DFT results

Compound, Space group, Case, Method, Remark, ⟨Bi–Te⟩ bond length [Å], ⟨Ga–Te⟩ bond length [Å]
(Bi0.7335Ga0.2665)2Te3, R-3m, disordered solid solution, r2SCAN+rVV10, "The cell didn't keep the structure that is given, since its atoms moved up to 1.1 Å from their sites, so its values are those of a distorted form", 3.17, 3.11